Simulation summary

compound	symmetry	theory	result
ScTaNb2C4	P2/m, No. 10	r2SCAN	electrons per atom (filled shells, Sc 3d) 1.9; electrons per atom (filled shells, Ta 5d) 3.6; electrons per atom (filled shells, Nb 4d) 3.8; electrons per atom (filled shells, C 2p) 3.3; band centre from the Fermi level (filled shells, C 2p) -3.92 eV
La3Al4	Cmcm, No. 63	r2SCAN	electrons per atom (filled shells, La 5d) 2.2; band centre from the Fermi level (filled shells, La 5d) -1.44 eV; electrons per atom (filled shells, La 4f) 0.1; band centre from the Fermi level (filled shells, La 4f) -1.04 eV; electrons per atom (filled shells, Al 3p) 2.2; band centre from the Fermi level (filled shells, Al 3p) -2.13 eV
Ga2Al2Sn	I4/mmm, No. 139	r2SCAN	electrons per atom (filled shells, Sn 5s) 1.7; band centre from the Fermi level (filled shells, Sn 5s) -5.94 eV; electrons per atom (filled shells, Sn 5p) 1.9; band centre from the Fermi level (filled shells, Sn 5p) -3.18 eV
ordered KZnAs0.5P0.5	P-6m2, No. 187	r2SCAN+rVV10	electrons per atom (filled shells, As 4p) 4.7; band centre from the valence band top (filled shells, As 4p) -2.20 eV; electrons per atom (filled shells, P 3p) 4.7; band centre from the valence band top (filled shells, P 3p) -2.28 eV
YNi2RhGa4	R-3m, No. 166	r2SCAN	electrons per atom (filled shells, Y 4d) 2.1; band centre from the Fermi level (filled shells, Y 4d) -2.20 eV; electrons per atom (filled shells, Ni 3d) 8.9; band centre from the Fermi level (filled shells, Ni 3d) -2.08 eV; electrons per atom (filled shells, Rh 4d) 8.4; band centre from the Fermi level (filled shells, Rh 4d) -3.17 eV
Cs3Nb2OCl10	I4/mmm, No. 139	r2SCAN+rVV10	electrons per atom (filled shells, Cs 5p) 6.0; band centre from the valence band top (filled shells, Cs 5p) -8.11 eV; electrons per atom (filled shells, Nb 4d) 3.0; band centre from the valence band top (filled shells, Nb 4d) -4.90 eV; electrons per atom (filled shells, O 2p) 4.6; band centre from the valence band top (filled shells, O 2p) -5.59 eV
NdFe4B4	P4_2/n, No. 86	r2SCAN	electrons per atom (filled shells, Nd 5d) 2.2; band centre from the Fermi level (filled shells, Nd 5d) -3.54 eV; electrons per atom (filled shells, Fe 3d) 6.7; band centre from the Fermi level (filled shells, Fe 3d) -2.78 eV; electrons per atom (filled shells, B 2p) 2.6; band centre from the Fermi level (filled shells, B 2p) -4.14 eV
Ba8Bi5Se	I-4	r2SCAN+rVV10	electrons per atom (filled shells, Ba 5p) 6.0; band centre from the Fermi level (filled shells, Ba 5p) -13.44 eV; electrons per atom (filled shells, Bi 6s) 1.8; band centre from the Fermi level (filled shells, Bi 6s) -9.35 eV; electrons per atom (filled shells, Bi 6p) 4.8; band centre from the Fermi level (filled shells, Bi 6p) -0.81 eV
CsReO2Cl4	P21/c	r2SCAN	electrons per atom (filled shells, Cl 3p) 5.4; band centre from the valence band top (filled shells, Cl 3p) -1.40 eV
RbZnBe3F9	P-6c2, No. 188	r2SCAN	electrons per atom (filled shells, Rb 4p) 6.0; band centre from the valence band top (filled shells, Rb 4p) -6.90 eV; electrons per atom (filled shells, Zn 3d) 10; band centre from the valence band top (filled shells, Zn 3d) -2.03 eV; electrons per atom (filled shells, F 2p) 5.7; band centre from the valence band top (filled shells, F 2p) -2.38 eV
VFe4Pt5	P4/mmm	r2SCAN	electrons per atom (filled shells, V 3d) 3.9; band centre from the Fermi level (filled shells, V 3d) -2.02 eV; electrons per atom (filled shells, Fe 3d) 6.5; band centre from the Fermi level (filled shells, Fe 3d) -3.27 eV; electrons per atom (filled shells, Pt 5d) 9.0; band centre from the Fermi level (filled shells, Pt 5d) -3.96 eV
InCrO3	R-3, No. 148	r2SCAN+U	electrons per atom (filled shells, O 2p) 5.0; band centre from the valence band top (filled shells, O 2p) -3.40 eV
La2CuAl2	C2/m, No. 12	r2SCAN	electrons per atom (filled shells, Al 3p) 2.2; band centre from the Fermi level (filled shells, Al 3p) -1.88 eV
BiGaV2S6	P2_1/m, No. 11	r2SCAN+rVV10	electrons per atom (filled shells, V 3d) 3.6; band centre from the valence band top (filled shells, V 3d) -1.99 eV; electrons per atom (filled shells, S 3p) 4.6; band centre from the valence band top (filled shells, S 3p) -3.28 eV
BaNi5Sb2	Immm, No. 71	r2SCAN	electrons per atom (filled shells, Ba 5p) 6.0; band centre from the Fermi level (filled shells, Ba 5p) -13.06 eV; electrons per atom (filled shells, Ni 3d) 9.0; band centre from the Fermi level (filled shells, Ni 3d) -1.55 eV; electrons per atom (filled shells, Sb 5s) 1.7; band centre from the Fermi level (filled shells, Sb 5s) -10.00 eV
BaAgScTe2Se	Cmcm, No. 63	r2SCAN+rVV10	electrons per atom (filled shells, Te 5s) 1.8; band centre from the valence band top (filled shells, Te 5s) -10.86 eV; electrons per atom (filled shells, Te 5p) 5.0; band centre from the valence band top (filled shells, Te 5p) -2.34 eV; electrons per atom (filled shells, Se 4p) 5.0; band centre from the valence band top (filled shells, Se 4p) -2.95 eV
W3MoTe8	P-6m2	r2SCAN+rVV10	electrons per atom (filled shells, W 5d) 5.2; band centre from the valence band top (filled shells, W 5d) -2.47 eV; electrons per atom (filled shells, Mo 4d) 5.4; band centre from the valence band top (filled shells, Mo 4d) -2.38 eV; electrons per atom (filled shells, Te 5s) 1.8; band centre from the valence band top (filled shells, Te 5s) -11.43 eV
La2TaPt4Ge3	P-4m2, No. 115	r2SCAN	electrons per atom (filled shells, Pt 5d) 8.9; band centre from the Fermi level (filled shells, Pt 5d) -4.06 eV; electrons per atom (filled shells, Ge 4s) 1.4; band centre from the Fermi level (filled shells, Ge 4s) -9.34 eV; electrons per atom (filled shells, Ge 4p) 2.9; band centre from the Fermi level (filled shells, Ge 4p) -3.76 eV
Cs6SI2Cl2	C2/m, No. 12	r2SCAN+rVV10	electrons per atom (filled shells, Cl 3p) 5.8; band centre from the valence band top (filled shells, Cl 3p) -2.99 eV
Sr2MnRh2	Immm, No. 71	r2SCAN	electrons per atom (filled shells, Mn 3d) 5.5; band centre from the Fermi level (filled shells, Mn 3d) -3.20 eV; electrons per atom (filled shells, Rh 4d) 8.8; band centre from the Fermi level (filled shells, Rh 4d) -1.81 eV
V2AlC MAX phase	P63/mmc	r2SCAN	electrons per atom (filled shells, V 3d) 3.9; band centre from the Fermi level (filled shells, V 3d) -2.62 eV; electrons per atom (filled shells, Al 3p) 2.3; band centre from the Fermi level (filled shells, Al 3p) -3.46 eV; electrons per atom (filled shells, C 2p) 3.3; band centre from the Fermi level (filled shells, C 2p) -4.65 eV
Zr4FeSi	P4/mcc, No. 124	r2SCAN	electrons per atom (filled shells, Zr 4d) 3.1; band centre from the Fermi level (filled shells, Zr 4d) -1.51 eV; electrons per atom (filled shells, Fe 3d) 6.7; band centre from the Fermi level (filled shells, Fe 3d) -2.44 eV; electrons per atom (filled shells, Si 3p) 3.0; band centre from the Fermi level (filled shells, Si 3p) -2.97 eV
K3AgMo2O8	P-3m1, No. 164	r2SCAN	electrons per atom (filled shells, O 2p) 4.8; band centre from the valence band top (filled shells, O 2p) -2.78 eV
RbTlPuSe3	P21/m	r2SCAN+rVV10	electrons per atom (filled shells, Rb 4p) 6.0; band centre from the valence band top (filled shells, Rb 4p) -10.78 eV; electrons per atom (filled shells, Tl 6s) 1.8; band centre from the valence band top (filled shells, Tl 6s) -4.00 eV; electrons per atom (filled shells, Tl 6p) 1.0; electrons per atom (filled shells, Pu 6d) 2.3